Simulation summary

Compound, Symmetry, Case, Theory, Remark, Result, lab value
O8Sn3Zn2, C2/m, -, DFT-r2SCAN, -, "electron effective mass mn* (density of states) 0.26 m₀; Nc at 300 K 3.3e+18 per cm³; energy separation between the two lowest conduction bands 4.29 eV; effective mass of holes 2.3 m₀; m*_DOS,h 5.2 m₀; effective valence band density of states (300 K) 3e+20 per cm³", -
CrRuV4, Cmmm, -, DFT-r2SCAN, -, imaginary part of the dielectric constant due to interband transitions at 0.5 eV 61; imaginary part of the dielectric constant due to interband transitions at 0.75 eV 47; imaginary part of the dielectric constant due to interband transitions at 1 eV 50; imaginary part of the dielectric constant due to interband transitions at 1.25 eV 40; imaginary part of the dielectric constant due to interband transitions at 1.5 eV 35; imaginary part of the dielectric constant due to interband transitions at 2 eV 37, -
A15 AuTa3, Pm-3n, -, DFT-PBEsol, -, average DOS within approximately ±0.2 eV of the Fermi level 1.469 states/eV per atom, -
In9Ni2Sr, P6/mmm, -, DFT-r2SCAN, -, real permittivity ε′ at 633 nm -16; ε″(633 nm) 25, -
FePt6Zn, P4/mmm, -, DFT-r2SCAN, -, μ0M 0.47 T; spin polarization P at the Fermi energy 17 %, -
CaMg4Rh, Pmma, -, DFT-r2SCAN, -, bulk modulus B0 43 GPa, -
BiEuO8V2, I-4m2, -, DFT-r2SCAN, -, net spin moment 0.0 Bohr magnetons per atom, -
Ac3As4Au3, I-43d, -, "r²SCAN, Reuss's bound at 300 K", -, r2SCAN Reuss-averaged bulk modulus at 300 K 72.7 GPa, -
AgCuIn2Se4, I-4, electrons, r²SCAN+SOC, "The undoped crystal's own electrons and holes change the coefficient by 10 μV/K or more up to 10¹⁸ per cm³ at 600 K and up to 10¹⁹ at 900 K, and the second set's often at heavier doping and lower temperature too. Those values hang on the gap, and on giving electrons and holes the same relaxation time. r2SCAN usually makes a gap too narrow. HSE06 gives these bands a gap of 0.77 eV", S at carrier concentration 1e+18 cm⁻³ and T = 600 K -114 uV/K; S at carrier concentration 1e+19 cm⁻³ and T = 600 K -91 uV/K, -
ordered IrGe0.25Si0.75, Pm, -, DFT-r2SCAN, -, average QTAIM atomic volume of Ir 19.1 Å³; average QTAIM atomic volume of Ge 12.2 Å³; average QTAIM atomic volume of Si 9.2 Å³, -
AsFMgSr, P4/nmm, at a temperature of 600 K, DFT-r2SCAN, -, intragrain lattice thermal conductivity along a for a grain size of 100 nm 2.7 W m-1 K-1; lattice thermal conductivity κL of an individual 100 nm crystallite along the b axis 2.7 W m-1 K-1; lattice thermal conductivity along the c axis within a single 100 nm grain 0.88 W m-1 K-1, -
TiRu(100) on RbN3(001), -, -, r²SCAN+rVV10, this method failed a lab check: work of separation, W_sep 2.14 J/m^2, -
Na5O6Po, C2/m, -, DFT-r2SCAN, -, distance between the nearest polonium and oxygen atoms 2.06 Å; distance between the nearest sodium and oxygen atoms 2.32 Å, -
Ti5Al2C3(0001)/BaMg2As2(0001), -, -, r²SCAN+rVV10 with HSE06 band edges, this method failed a lab check: a barrier's change between two metals on one substrate, Schottky barrier height for electrons 0.145 eV; Schottky barrier height for holes 1.43 eV, -
Sc2Zr4Ti, R3m, -, DFT-r2SCAN, -, θCW 35 K, -
Cr2HfMnS6, R3, -, DFT-r2SCAN, -, hole eff. mass (ab plane) 2.1 m₀; hole effective mass along [001] 1.1 m₀, -
Se2Ti3, I4/mmm, -, r²SCAN+rVV10, -, E_f -1.1 eV/atom, -
amorphous Hf91Si9 oxynitride with 22% N, -, -, r²SCAN+rVV10, a learned potential made the glass, average Z*(Hf) 4.86 e; average Z*(N) -3.05 e; average Z*(O) -2.51 e; average Z*(Si) 3.44 e, -
PtAg3, Pm-3m, -, DFT-HSE06, -, average volume per atom 17 Å3/atom, -
C4TaV2W, P2/m, "molybdenum substitutional on tungsten (Mo_W), 1 out of 4", OFR2, -, average DOS within approximately ±0.4 eV of the Fermi level 0.492 states/eV per atom, -
Ge, P43212, -, vdW-DF-cx, -, elastic modulus C33 91.71 GPa; elastic modulus C44 50.95 GPa; Poisson's ratio from the Hill-averaged bulk and shear moduli 0.194; empirical Vickers hardness estimate 7.292 GPa; longitudinal sound velocity vl (polycrystalline) 4.752 km s⁻¹; polycrystalline transverse sound velocity 2.928 km s⁻¹, "Ge (Fd-3m): Poisson's ratio 0.28, microindentation hardness 7.644 GPa, longitudinal speed of sound 5.41 km/s, transverse speed of sound 3.1 km/s (293 K)"
C2Ca6CoN7, P21212, at a temperature of 300 K, DFT-r2SCAN, -, cubic anharmonic force as a percentage of the harmonic force at classical thermal displacements 18, -
KBS2 (potassium metathioborate), R-3c, conduction-band electrons, r²SCAN+SOC, -, maximum power factor divided by relaxation time at 300 K 14 ×10¹⁰ W/(m K² s); maximum power factor divided by relaxation time at 600 K 17 ×10¹⁰ W/(m K² s); maximum power factor divided by relaxation time at 900 K 17 ×10¹⁰ W/(m K² s), -
IO2PbSb, Cmcm, -, r²SCAN shifted to the HSE06 gap, -, refractive index along the a axis at 589 nm 2.62; refractive index at 589 nm for light polarized along b 2.52; refractive index nc at 589 nm 2.68, -
Br8Sn2TlY, P2/m, -, r²SCAN+rVV10, -, calculated Eg 2.6 eV, -
Cu6Ni2Pd, P-6m2, -, DFT-r2SCAN, -, unscreened free-carrier plasma energy ħω_p 6.35 eV; lowest principal unscreened plasma frequency 4.86 eV; plasmonic figure of merit −ε′/ε″ at 633 nm 0.80; solar absorptivity of the opaque material 29 %; daylight transmission at 10 nm thickness 29 %; hyperbolic bandwidth 0.00 eV, -
Ag3Mg4Rh2, P-3m1, -, DFT-r2SCAN, -, bulk modulus B0 97 GPa, -
PtS (platinum(II) sulfide), P42/m, (100)-plane biaxial strain: -1%, DFT-r2SCAN, -, calculated Eg 0.4 eV, "unstrained PtS (tetragonal, B17, P42/mmc): optical gap 0.8 eV (polycrystal)"
O4ScY, Cm, at a temperature of 600 K, DFT-r2SCAN, -, median phonon MFP for thermal transport 15 nm; median phonon group velocity (heat-carrying modes) 3.9 km s⁻¹; median lifetime of heat-carrying phonons 3.3 ps, -
La7Mo7O30, R-3, -, r²SCAN+U, -, K/G 2.07; longitudinal sound velocity vL 5.57 km s⁻¹; transverse speed of sound 3.02 km s⁻¹; vm 3.37 km s⁻¹; TD 425 K; lower limit of lattice thermal conductivity 1.2 W m-1 K-1, -
cubic pyrochlore calcium pyrotantalate, -, "neutral oxygen vacancy defect (Vac_O), 8a position, fractional coordinates 0.12, 0.12, 0.12, oxygen-rich environment", DFT-r2SCAN, -, formation energy before relaxation 6.84 eV, -
Cs2SiTe4Zn, I-42m, -, r²SCAN+SOC, -, E_f -0.8 eV/atom, -